formula  symmetry  theory  mean distance from Tl to its 3 nearest neighbours [Å]
TlMgCsTe2  C2/m  r2SCAN  3.198